Simulation summary

Ba2AuP (11-20) surface (R3m), slab thickness = 11.4 Å / HSE06 / surface electron affinity 1.91 eV
ordered In0.75Ga0.25Te, two-dimensional (2D) nanosheet / r2SCAN (remark: doubtful) / electron affinity 3.99 eV
BaO, (10-10)-cut slab, thickness ~8 Å, Pb replacing the outermost Ba atoms / rev-vdW-DF2 / electron affinity 3.12 eV
BaMn3(P2O7)2 (P21/c), (10-1) surface, ending in half a plane of O over Mn, half a plane of O, half a plane of O, P, half a plane of O and O, from the bulk band edges / HSE06 / surface electron affinity 1.41 eV
ZrPbO4 (110) surface (I41/a), slab thickness = 5.5 Å / SOGGA / surface electron affinity 5.11 eV
Pd(SO4)2 (100) surface (C2/m), top layer O, then S, O and 2 O, from the bulk band edges / HSE06 / surface electron affinity 7.58 eV
TiGa2F8 (010) surface (C2/m), slab thickness = 10.3 Å / r2SCAN / surface electron affinity 5.72 eV
CaLa2B10O19 (100) surface (C2), top layer B, then O, from the bulk band edges / r2SCAN / surface electron affinity 1.79 eV